Simulation summary

DFT-PBEsol predicts that Fe3Pt5Ni2 (P2/m) has a unit cell volume of 132.0 Å³, a number of formula units Z of 1 and a volume per atom of 13.20 Å³.
DFT (r2SCAN) gives CaIrGa5 (P4/mmm) a unit cell volume (7 atoms) of 127.8 Å³.
HISS+SOC gives Pt5ZnSi (P4/mmm) a unit cell volume of 104.3 Å³, a number of atoms in the cell of 7 and a volume per atom of 14.90 Å³.
DFT (r2SCAN) predicts that HfRhIn5 (P4/mmm) has a unit cell volume of 150.7 Å³ and a number of atoms in the cell of 7.
DFT (r2SCAN) gives ZnZrO3 (Pca21) a unit cell volume of 225.8 Å³, a number of atoms in the cell of 20 and a volume per atom of 11.29 Å³.
r²SCAN+rVV10 predicts that La2S3 (Pnma) has a unit cell volume of 499.0 Å³ and a number of formula units Z of 4.
HSE06+D3(BJ) predicts that Ac3H3I2ClBr3 (Cm) has a unit cell volume (Z = 2) of 673.6 Å³ and a volume per atom of 28.07 Å³.
N12 gives K2GaH5 (P4/mmm) a unit cell volume of 121.3 Å³ and a number of atoms in the cell of 8.
r²SCAN+rVV10 predicts that Sc4As3Te (Cmmm) has a unit cell volume (Z = 2) of 343.0 Å³.
DFT-PBEsol predicts that PbGeSi4N8 (Pm) has a unit cell volume (14 atoms) of 166.3 Å³.
DFT-PBEsol gives Mn2Rh3Sb (P-3m1) a unit cell volume (Z = 1) of 87.45 Å³ and a volume per atom of 14.57 Å³.
SevenNet-0 (machine-learned potential) gives CdZnTe2 (P3m1) a unit cell volume of 131.5 Å³, a number of atoms in the cell of 4 and a volume per atom of 32.87 Å³.
r²SCAN+rVV10 predicts that Ba2BePaS5 (P21) has a unit cell volume of 936.0 Å³, a number of atoms in the cell of 36 and a volume per atom of 26.00 Å³.
hybrid DFT (HSE06) predicts that Li3TaS4 (Pmn21) has a unit cell volume of 349.4 Å³ and a number of atoms in the cell of 16.
DFT (LDA) predicts that WMoNi2 (P4/mmm) has a unit cell volume of 50.10 Å³ and a number of formula units Z of 1.
PET-MAD-S 1.6+D3(BJ) (machine-learned potential) gives BaZrSi3O9 (P-6c2) a unit cell volume (Z = 2) of 397.1 Å³.
DFT (r2SCAN) predicts that KCuZrS3 (Cmcm) has a unit cell volume of 518.6 Å³ and a number of atoms in the cell of 24.
DFT (r2SCAN) gives CaPd2H2 (P6/mmm) a unit cell volume of 65.90 Å³ and a number of formula units Z of 1.
DFT-PBEsol predicts that CaPbSnHfO6 (Pmm2) has a unit cell volume (10 atoms) of 137.0 Å³.
DFT (r2SCAN) predicts that YbCuGa3 (C2/m) has a unit cell volume of 355.6 Å³ and a number of atoms in the cell of 20.
DFT (r2SCAN) predicts that MgPdSn (P-62m) has a unit cell volume of 169.9 Å³, a number of atoms in the cell of 9 and a volume per atom of 18.88 Å³.
DFT-PBEsol gives Zr4Mo4Al3Ga (Amm2) a unit cell volume (24 atoms) of 424.5 Å³.
r²SCAN+rVV10 gives Co2O2(SO4)·3H2O (P-1) a unit cell volume (Z = 4) of 633.6 Å³.
DFT-PBEsol gives delafossite AgInO2 a unit cell volume (hexagonal axes, Z = 3) of 175.6 Å³.